{"formula": "Nb3Mo2Ru", "sg": "Cmmm", "xc": "DFT-r2SCAN", "unit cell volume [Å³]": 392.9, "number of atoms in the cell": 24}
{"formula": "Ba5SeS3Te", "sg": "Cm, monoclinic", "xc": "PET-MAD-S 1.6 (machine-learned potential)", "unit cell volume [Å³]": 715.0, "number of formula units Z": 2}